CaFe2O4-type BaGd2O4 by r2SCAN, at 300 K with vibrations → equilibrium volume at 300 K (r2SCAN + phonons) 16.34 Å³ per atom
MgPt5P (P4/mmm) by r2SCAN, at 300 K with vibrations → equilibrium volume at 300 K (r2SCAN + phonons) 15.34 Å³ per atom